compound; method; conventional cell volume [Å³]; number of formula units Z
Heusler NbCo2Al; TM; 206.5; 4